DFT results

Formula, Symmetry, Case, Functional, Result
Mn₄FeGe₃, P-31m, "neutral Ge vacancy (VGe), supercell of 32 atoms", MS2, "near-Fermi-level density of states (DOS, window half-width ≈ 0.4 eV) 0.495 states/eV per atom; near-EF spin polarization -30.52 %; total magnetic moment per cell 59.15 μB; maximum local spin moment 3.634 μB"
Sc₂In, P6₃/mmc, -, r²SCAN, scandium 3d density of states at the Fermi energy per eV per scandium atom 1.17; indium 5s density of states at the Fermi energy per eV per indium atom 0.004; indium 5p density of states at the Fermi energy per eV per indium atom 0.13